crystal, symmetry, functional, remark, result
TaCoAl5, P4/mmm, PET-OMat-S (machine-learned potential), -, unit cell volume 108.3 Å³; number of formula units Z 1; volume per atom 15.47 Å³
CoSc10AlTa2Nb10O48, P1, DFT-r2SCAN, -, unit-cell volume 823.7 Å³; number of formula units Z 1; volume per atom 11.44 Å³
InCu3O2, R-3m, SevenNet-0 (machine-learned potential), doubtful: it relaxed to a cell whose proportions differ from the given one's by over 8%, "volume of the conventional unit cell (hexagonal axes, Z = 3) 265.5 Å³; volume per atom 14.75 Å³"
In4Se3S, P-6m2, PET-OMAD-S+D3(BJ) (machine-learned potential), -, conventional cell volume 428.3 Å³; number of formula units Z 2
double perovskite Cs2AgGaBr6, -, DFT-PBE, -, unit-cell volume 1324 Å³; number of atoms in the cell 40; volume per atom 33.11 Å³
Ba2Ta2O7, Cmcm, r2SCAN+rVV10, -, cell volume V 639.8 Å³; number of formula units Z 4; volume per atom 14.54 Å³
Sc3CoMn2, P4/mmm, PET-OMat-S (machine-learned potential), -, cell volume 99.84 Å³; number of atoms in the cell 6; volume per atom 16.64 Å³
KLiMn3O6, C2, DFT-PBEsol, -, unit cell volume (Z = 2) 255.8 Å³
Tb2MgTiO6, P21/c, DFT-r2SCAN, -, unit cell volume (Z = 2) 226.6 Å³
Mg15Eu4Cu4Al, Cmmm, PBE+U, -, conventional cell volume (Z = 2) 1142 Å³
ScPd6Sb, P4/mmm, DFT-r2SCAN, -, cell volume V (8 atoms) 127.3 Å³
AcAgOTe, P4/nmm, MS2, -, unit cell volume 183.1 Å³; number of formula units Z 2
AgAu7CuSn2, Cm, PET-OMat-S (machine-learned potential), -, unit-cell volume 423.6 Å³; number of atoms in the cell 22
ThNbGe, P4/nmm, DFT-r2SCAN, -, volume of the conventional unit cell 136.8 Å³; number of formula units Z 2
ordered Sr0.5Ca0.5Cu, Pmma, DFT-r2SCAN, -, unit cell volume (8 atoms) 207.8 Å³
Ni5(SeO3)4Br2, P-1, r2SCAN+U, -, volume of the conventional unit cell (23 atoms) 338.3 Å³
CoNiP2, Pmma, DFT-PBEsol, -, unit cell volume 95.19 Å³; number of atoms in the cell 8
Cu3Cl2Br, I4/mmm, DFT-PBEsol, -, cell volume 197.8 Å³; number of atoms in the cell 12; volume per atom 16.48 Å³
Ga4N3P, Pmm2, PBE+D3(BJ), -, unit-cell volume 120.9 Å³; number of atoms in the cell 8
Ga2AlP2As, Imm2, DFT-r2SCAN, -, unit cell volume 253.2 Å³; number of formula units Z 2; volume per atom 21.10 Å³
GeAs4Te7, P-3m1, r2SCAN+D4, -, unit cell volume 335.5 Å³; number of formula units Z 1
tetragonal strontium ferromolybdate, I4/m, DFT-PBEsol, -, volume of the unit cell (Z = 2) 242.3 Å³; volume per atom 12.12 Å³
BaPbHf2O6, P4/mmm, DFT (LDA), -, unit cell volume (10 atoms) 137.7 Å³; volume per atom 13.77 Å³
ZrAl3, Fmmm, SevenNet-0 (machine-learned potential), -, cell volume V 559.4 Å³; number of atoms in the cell 32; volume per atom 17.48 Å³
ScGaZnO4, R3m, PBEsol+D3(BJ), -, cell volume (hexagonal axes) 232.0 Å³; number of formula units Z 3; volume per atom 11.05 Å³
MgPd6Ag5, Cmmm, DFT-r2SCAN, -, volume of the unit cell 382.5 Å³; number of atoms in the cell 24
Sr2MoCdO6, Fm-3m, SevenNet-l3i5 (machine-learned potential), -, cell volume V 578.7 Å³; number of formula units Z 4
AgCuAl4, P4/mmm, DFT-r2SCAN, -, unit cell volume 102.5 Å³; number of formula units Z 1
BaTm2ZnO5, Pnma, DFT-PBE, -, unit cell volume (36 atoms) 492.1 Å³
γ′-TiNi3, -, DFT-PBEsol, -, unit-cell volume (Z = 1) 45.15 Å³
fcc silver, -, DFT-PBE, -, unit cell volume 71.18 Å³; number of atoms in the cell 4
OsBe5, F-43m, DFT-r2SCAN, -, unit-cell volume 210.7 Å³; number of atoms in the cell 24